PBEsol gives MgZnSe2 (Pmn21) a frequency of the lowest Γ-point optical mode (negative values denote imaginary frequencies) of 33.23 cm⁻¹, a direction-averaged optical dielectric constant of 5.804, a directionally averaged lattice thermal conductivity κ_L at 300 K of 4.549 W/m-K, a κ_l,avg (300 K, no isotope scattering) of 4.651 W/m-K and a polarization-averaged long-wavelength refractive index of 2.409.